First-principles data

Task: estimate the DFT-r2SCAN result for trigonal LiMg4AlP4 in P3m1.
Answer: density 2.29 g/cm³ and cohesive energy 3.30 eV/atom

Q: What does DFT-PBE give for orthorhombic FeCoPt in Imm2?
A: The density is 13.18 g/cm³, the energy above competing phases is 60 meV/atom, the cohesive energy is 5.25 eV/atom and the states at Fermi level is 0.94 per eV per atom.

Task: estimate the DFT-r2SCAN result for monoclinic AgP8I in P21/m.
Answer: density 3.30 g/cm³, energy above competing phases 16 meV/atom and cohesive energy 3.18 eV/atom

Task: estimate the DFT-r2SCAN result for tetragonal ReAlSi in P4/nmm.
Answer: density 9.89 g/cm³, energy above competing phases -126 meV/atom and cohesive energy 5.79 eV/atom

Q: What does DFT-r2SCAN give for orthorhombic KBeNbO4 in Pna21?
A: The density is 3.21 g/cm³, the energy above competing phases is 111 meV/atom and the cohesive energy is 5.93 eV/atom.

Task: estimate the r2SCAN+rVV10 result for orthorhombic Cl (chlorine) in Cmce.
Answer: density 2.30 g/cm³, energy above competing phases -207 meV/atom and cohesive energy 1.52 eV/atom
As measured, it has a density of 2.09 g/cm³ (solid, 113 K, macroscopic) and a cohesive energy of 1.4 eV per atom (solid, 0 K).

Task: estimate the DFT-PBEsol result for hexagonal Ni3O in P6322.
Answer: density 8.035 g/cm³, mean distance to the nearest neighbour 1.930 Å, lattice constant a 4.685 Å, lattice constant c 4.177 Å and mean distance from the O site to its 6 nearest neighbours 1.930 Å

Task: estimate the DFT-r2SCAN result for tetragonal GdTiSi in P4/nmm.
Answer: density 6.15 g/cm³, energy above competing phases -23 meV/atom, cohesive energy 5.17 eV/atom and states at Fermi level 0.66 per eV per atom

Task: estimate the DFT-r2SCAN result for Y4CS3 in I4/mmm.
Answer: density 4.77 g/cm³, energy above competing phases 62 meV/atom and states at Fermi level 0.29 per eV per atom

Q: What does DFT-r2SCAN give for cubic GdMnAu2 in Fm-3m?
A: The density is 12.27 g/cm³, the cohesive energy is 4.10 eV/atom and the states at Fermi level is 0.55 per eV per atom.

Q: What does DFT-r2SCAN give for hexagonal Rb2ThF6 in P-62m?
A: The density is 5.50 g/cm³ and the cohesive energy is 5.29 eV/atom.

Q: What does DFT-PBE give for orthorhombic Cs12Au2S5 in Imm2?
A: The density is 3.62 g/cm³ and the cohesive energy is 2.43 eV/atom.